Calculated properties

According to PBEsol, SrCuMn2F8 in Cmmm, #65 has a unit cell volume (24 atoms) of 331.0 Å³. At the MACE-MPA-0 (machine-learned potential) level, Cu2Hg2In2TeS5 in P1, #1 shows a unit cell volume of 301.2 Å³ and a number of atoms in the cell of 12.